r2SCAN+U predicts that VAs2O7 in No. 4 has a 44 component of the elastic stiffness tensor in Voigt notation of 51.7 GPa, a 55 component of the elastic stiffness tensor in Voigt notation of 32.5 GPa, a 66 component of the elastic stiffness tensor in Voigt notation of 42.5 GPa, a 15 component of the elastic stiffness tensor in Voigt notation of -26.7 GPa, a 25 component of the elastic stiffness tensor in Voigt notation of -24.9 GPa and a 35 component of the elastic stiffness tensor in Voigt notation of -23.3 GPa. r²SCAN predicts that Nd2ZrSe5 in No. 62 has a 44 component of the elastic stiffness tensor in Voigt notation of 45.3 GPa, a 55 component of the elastic stiffness tensor in Voigt notation of 34.7 GPa and a 66 component of the elastic stiffness tensor in Voigt notation of 41.7 GPa. r²SCAN predicts that CoPt in No. 12 has a 46 component of the elastic stiffness tensor in Voigt notation of -17.5 GPa. r²SCAN predicts that tungsten diarsenide in No. 12 has a 46 component of the elastic stiffness tensor in Voigt notation of 32.9 GPa.